## Im-3m Fe(110) on I4/mmm Ca2ZnN2(001)
r2SCAN+rVV10 results
shortest distance across the interface: 3.13 angstrom
interface dipole barrier: 2.89 eV

## TaB2(10-11)/In4Te3(010) junction
r2SCAN+rVV10 results
shortest distance across the interface: 2.44 angstrom
interface dipole barrier: -0.01 eV

## BaF2(111)/ZnTe(111)B junction, coincidence cell 2
r2SCAN+rVV10 results
shortest distance across the interface: 1.95 angstrom

## Fm-3m Co(100) on F-43m GaAs(100)
r2SCAN+rVV10 results
shortest distance across the interface: 2.31 angstrom
interface dipole barrier: -1.31 eV

## Pm-3m BaMoO3(100) on I41md NbAs(001)
r2SCAN+rVV10 results
shortest distance across the interface: 2.08 angstrom

## NbP(001)/hexagonal GaN(10-10) junction
r2SCAN+rVV10 results
shortest distance across the interface: 2.08 angstrom

## Au(111)/RbAlF4(001) junction
r2SCAN+rVV10 results
shortest distance across the interface: 3.59 angstrom
interface dipole barrier: 0.386 eV

## MoP(10-10)/Na2O(111) junction
r2SCAN+rVV10 results
shortest distance across the interface: 3.00 angstrom
interface dipole barrier: 2.36 eV

## Ag(111)/Ag2ZnSnS4(001) junction
r2SCAN+rVV10 results
shortest distance across the interface: 2.71 angstrom
interface dipole barrier: 0.0652 eV

## TiSi2(111) (Fddd)/monoclinic HfO2(11-1) junction
r2SCAN+rVV10 results
shortest distance across the interface: 1.68 angstrom
interface dipole barrier: 0.98 eV

## ThGe(100)/t-HfO2(001) junction
r2SCAN+rVV10 results
shortest distance across the interface: 2.26 angstrom
interface dipole barrier: -0.30 eV

## cubic TaN(100)/tetragonal BaTiO3(100) junction
r2SCAN+rVV10 results
shortest distance across the interface: 2.04 angstrom
interface dipole barrier: -1.27 eV